First-principles data

* SrPtCuZn (space group R3m): DFT-PBEsol enthalpy of formation -0.45 eV/atom
* MgRh₆Bi₄ (space group P-6m2): DFT (r2SCAN) enthalpy of formation -0.06 eV/atom
* HfV₂Ni₉ (space group P4/mmm): DFT (r2SCAN) enthalpy of formation -0.24 eV/atom
* Mg8Cd16TeSe16S7 (space group Pm): HSEsol enthalpy of formation -0.97 eV/atom
* NbCuAg (space group P4/nmm): DFT (r2SCAN) enthalpy of formation 0.07 eV/atom
* Au3SbSe4 (space group C2/c), no spin: r2SCAN+rVV10 enthalpy of formation -0.12 eV/atom
* In₄PBiSb₂ (space group R3m): DFT (LDA) (remark: doubtful: it includes the strain energy of another functional's geometry) enthalpy of formation -0.02 eV/atom
* TeP₂O₆ClF (space group P3): r2SCAN+D3(BJ) enthalpy of formation -1.91 eV/atom
* AlSiCN (space group Pmn21): hybrid DFT (HSE06) enthalpy of formation -0.84 eV/atom
* Pd₆Pt₅Cu (space group Cmmm): DFT (r2SCAN) enthalpy of formation -0.04 eV/atom
* AuPdSb (space group F-43m): RPA@r2SCAN enthalpy of formation 0.00 eV/atom
* AgGa₂Al (space group P3m1): DFT (r2SCAN) enthalpy of formation 0.10 eV/atom
* HfZrPd₂Ag₂In₂ (space group P-4m2): DFT (r2SCAN) enthalpy of formation -0.44 eV/atom
* C14H10Bi4 (space group P-1): r2SCAN+D4 (remark: doubtful: it includes the strain energy of another functional's geometry) enthalpy of formation 0.19 eV/atom
* K₂Ce(PO₄)₂ (space group I4₁/amd): r2SCAN0 enthalpy of formation -2.82 eV/atom
* LiPb₂InI₆ (space group R3): r2SCAN+rVV10 enthalpy of formation -0.76 eV/atom